First-principles data

With r²SCAN+rVV10 with HSE06 band edges, we obtain for a VN(100) [Fm-3m]/MgO(100) [Fm-3m] Schottky contact (remark: this method failed a lab check: a barrier's change between two metals on one substrate) an electron injection barrier of 2.48 eV and a hole injection barrier of 4.22 eV.
With r²SCAN, we obtain for Ti5Si3(0001) contact on Si0.5Ge0.5(111) with Se at the Ge or Si site of the interface (2D concentration of 1.88×10¹⁴ atoms per cm²) (remark: another sort of site lies lower; a lone dopant may differ; an idealized interface; this method failed its lab check) a Φ_Bn of 0.45 eV and a p-type SBH of 0.15 eV.
Calculations on a VS2 contact to ML arsenene with r²SCAN+rVV10 with HSE06 band edges (remark: this method failed a lab check: a barrier's change between two contacts, against spectra) yield an electron injection barrier of 1.57 eV and a hole injection barrier of 0.535 eV.
With r²SCAN with HSE06 band edges, we obtain for the ZnO(0001)/PtTe interface (remark: this method failed its lab check) an electron injection barrier of -0.77 eV and a hole injection barrier of 3.27 eV.
With r²SCAN+rVV10 with HSE06 band edges, we obtain for a Pd2Si(10-10) [P-62m]/AlGaAs2(100) [P-4m2] [zincblende (110)] Schottky contact (remark: this method failed a lab check: a barrier's change between two metals on one substrate) an electron injection barrier of 1.07 eV and a hole injection barrier of 0.680 eV.
With r²SCAN+rVV10 with HSE06 band edges, we obtain for an Ag(100) [Fm-3m]/SiSe2(110) [Ibam] Schottky contact (remark: this method failed a lab check: a barrier's change between two metals on one substrate) an electron injection barrier of 0.317 eV and a hole injection barrier of 2.34 eV.
Calculations on the InGaAs2(110)/Sc interface with r²SCAN with HSE06 band edges (remark: this method failed a lab check: a barrier's change between two contacts on one III–V crystal; this method failed a lab check: a barrier's change between two nitrides or other such compounds on Si or Ge) yield an electron injection barrier of -0.270 eV and a hole injection barrier of 0.789 eV.
With r²SCAN+rVV10 with HSE06 band edges, we obtain for a TiC(100) [Fm-3m]/AlNbO4(001) [C2/m] Schottky contact (remark: this method failed a lab check: a barrier's change between two metals on one substrate) an electron injection barrier of 1.45 eV and a hole injection barrier of 3.67 eV.